GaSi2HS [R3m]
functional: r²SCAN+rVV10
average electron effective mass: 0.26 m0

trigonal KMgPuBr$_6$ [P$\bar{3}$1c, no. 163]
functional: r²SCAN+rVV10
average electron effective mass: 48.00 m0

orthorhombic Na$_4$BaCl$_6$ [Cmcm, no. 63]
functional: r²SCAN+rVV10
average electron effective mass: 1.00 m0

monoclinic FeMo$_2$S$_4$ [C2/c, no. 15]
functional: r2SCAN
average electron effective mass: 3.00 m0

rhombohedral TlAl(BO$_3$)$_2$ [R$\bar{3}$, no. 148]
functional: r2SCAN
average electron effective mass: 0.84 m0

tetragonal LiUCl$_4$ [I4$_1$/a, no. 88]
functional: r²SCAN+U
average electron effective mass: 26.00 m0

hexagonal Mg$_5$(PO$_4$)$_3$F [P6$_3$/m, no. 176]
functional: r²SCAN, without spin-orbit coupling, over all directions
average electron effective mass: 0.47 m0

rhombohedral KAg$_2$Zn$_2$Cl$_7$ [R32, no. 155]
functional: r²SCAN+rVV10
average electron effective mass: 0.49 m0

rhombohedral ZnAlAsS [R3m, no. 160]
functional: r2SCAN
average electron effective mass: 0.20 m0

cubic LiZrIrSi [F$\bar{4}$3m, no. 216]
functional: LDA
average electron effective mass: 0.42 m0

cubic Rb$_2$LiInF$_6$ [Fm$\bar{3}$m, no. 225]
functional: r2SCAN
average electron effective mass: 0.70 m0

orthorhombic Al$_2$SnO$_4$F$_2$ [Pnma, no. 62]
functional: r2SCAN
average electron effective mass: 0.45 m0

C14H10CdN6S2 [P-1]
functional: r²SCAN+rVV10
average electron effective mass: 2.90 m0

NaLa2TaO6 [P21/c]
functional: r2SCAN
average electron effective mass: 3.60 m0

Li2CaPuS4 [I-4m2]
functional: r2SCAN
average electron effective mass: 17.00 m0

YMnInS3 [Pnma]
functional: r2SCAN
average electron effective mass: 1.00 m0

monoclinic FeCl$_2$ [C2/m, no. 12]
functional: r²SCAN+U+rVV10
average electron effective mass: 2.20 m0

monoclinic Pb$_5$GeTe$_6$ [C2/m, no. 12]
functional: r2SCAN
remark: doubtful
average electron effective mass: 0.15 m0

rhombohedral COSe [R3m, no. 160]
functional: TASK
remark: doubtful
average electron effective mass: 2.70 m0

monoclinic Mn$_5$O$_8$ [C2/m, no. 12]
functional: r²SCAN+U
average electron effective mass: 3.40 m0

triclinic MgMn$_2$(PO$_4$)$_2$ [P1, no. 1]
functional: r²SCAN+U
average electron effective mass: 0.53 m0

monoclinic Na$_2$CeSbSe$_4$ [P2/m, no. 10]
functional: r²SCAN+rVV10
average electron effective mass: 0.33 m0

trigonal KSc(SO$_4$)$_2$ [P$\bar{3}$m1, no. 164]
functional: r2SCAN
average electron effective mass: 1.50 m0

rhombohedral SrHgO$_2$ [R$\bar{3}$m, no. 166]
functional: r2SCAN
average electron effective mass: 0.62 m0